## Nb4V2C3 (P31m)
HSE06 hybrid DFT results
unit cell volume (Z = 1): 115.4 Å³

## La3Fe2Sn7 (Cmmm, #65)
GGA-PBEsol results
unit cell volume: 580.4 Å³
number of atoms in the cell: 24

## AuCoO2 (P63/mmc)
PET-OMAD-S (machine-learned potential) results
unit cell volume: 85.91 Å³
number of formula units Z: 2
volume per atom: 10.74 Å³

## YBe[BO3(OH)](OH) (P21, #4)
r2SCAN+rVV10 results
unit cell volume: 164.2 Å³
number of formula units Z: 2